DFT results

ordered Sr0.5Ca0.5WO4 [I-4, No. 82] | DFT-PBEsol | volume of the unit cell 326.6 Å³ | number of atoms in the cell 24 | volume per atom 13.61 Å³
Li2BeOF2 [R3m, No. 160] | DFT (r2SCAN) | unit cell volume (hexagonal axes) 269.6 Å³ | number of formula units Z 6
ordered Ba0.5Ca0.5ZrO3 [Cmcm, No. 63] | DFT (r2SCAN) | volume of the unit cell (40 atoms) 560.0 Å³
Y3MnFe2C6 [Amm2] | DFT (r2SCAN) | conventional cell volume 299.0 Å³ | number of formula units Z 2
SrAg2S2 [P-3m1] | DFT (r2SCAN) | unit cell volume (Z = 1) 111.5 Å³
RhCo2Cu2Al [Imm2] | PET-OMat-S (machine-learned potential) | unit-cell volume 149.7 Å³ | number of atoms in the cell 12
NbCuSi [P4/nmm] | DFT (r2SCAN) | cell volume V 83.58 Å³ | number of atoms in the cell 6
RuNiCuAl3 [Cmcm] | DFT (r2SCAN) | volume of the unit cell 309.8 Å³ | number of atoms in the cell 24
TaNb2WO8 [Cmm2, No. 35] | DFT-PBEsol | unit cell volume (24 atoms) 276.4 Å³ | volume per atom 11.52 Å³
NbW3S8 [P63/mmc] | GFN1-xTB (tight binding) | unit cell volume (Z = 2) 403.8 Å³ | volume per atom 16.82 Å³
PbGe [R-3m, No. 166] | DFT (LDA) | unit cell volume (hexagonal axes, Z = 6) 314.3 Å³
NbAl [P4/mmm, No. 123] | DFT-PBE | unit cell volume (Z = 1) 33.70 Å³ | volume per atom 16.85 Å³
orthorhombic HoFeO3 | revPBE | conventional cell volume 231.4 Å³ | number of atoms in the cell 20
NiSbAs [Pmn2_1, No. 31] | r2SCAN+rVV10 | cell volume 110.3 Å³ | number of formula units Z 2
Rb2PdI5Br [Fmm2, No. 42] | r2SCAN+rVV10 | cell volume V 1338 Å³ | number of formula units Z 4
Tl2CuZnF6 [I4/mmm, No. 139] | r2SCAN+U | cell volume 284.8 Å³ | number of formula units Z 2
ScInN2 [P4/mmm, No. 123] | SevenNet-0 (machine-learned potential) | unit cell volume 49.20 Å³ | number of formula units Z 1 | volume per atom 12.30 Å³
Mg7S3Se2Te2 [Imm2, No. 44] | SevenNet-l3i5 (machine-learned potential) | unit cell volume 756.6 Å³ | number of atoms in the cell 28
In2Ga2S5Se [C2] | PET-OMat-S+D3(BJ) (machine-learned potential) | conventional cell volume 414.4 Å³ | number of atoms in the cell 20
LuBi2O4I [P4/mmm] | DFT-PBE | conventional cell volume (8 atoms) 149.4 Å³
VSi4 [C222, No. 21] | DFT (r2SCAN) | unit cell volume (30 atoms) 442.8 Å³ | volume per atom 14.76 Å³
La3Al [I4/mmm, No. 139] | DFT-PBE | volume of the conventional unit cell 245.0 Å³ | number of formula units Z 2 | volume per atom 30.62 Å³
Hf2Ru3Si [P6_3/mmc, No. 194] | DFT (r2SCAN) | volume of the unit cell (Z = 2) 188.3 Å³
W2NbSi6 [Fmmm] | DFT-PBE | conventional cell volume (Z = 4) 505.7 Å³ | volume per atom 14.05 Å³